{"compound": "AgC3N2H6S", "space_group": "P-1", "system": "electrons", "method": "HSE06 + spin-orbit coupling", "Seebeck coefficient at 900 K (doping 1e+18 per cm³) [μV/K]": -668, "Seebeck coefficient at 900 K (doping 1e+19 per cm³) [μV/K]": -470, "Seebeck coefficient at 900 K (doping 1e+20 per cm³) [μV/K]": -274, "Seebeck coefficient at 900 K (doping 1e+21 per cm³) [μV/K]": -96}